Simulation summary

| compound | space group | method | remark | result |
|---|---|---|---|---|
| ordered Cs0.5Li0.5NdS2 | Cmcm | DFT-HSE06 | 4f levels left out | computed band gap 2.66 eV |
| Mg3Al4Ir(HPO4)4(PO4)4·8H2O | P1 | DFT-r2SCAN | - | shear modulus 28 GPa; Young's modulus 68 GPa |